DFT results

At the GFN1-xTB (tight binding) level, B4PN3 (P-43m, cubic) shows a unit cell volume of 59.06 Å³ and a number of atoms in the cell of 8.
According to DFT-r2SCAN, SnIn3Ca2 (Cm, monoclinic) has a unit cell volume (Z = 2) of 332.2 Å³.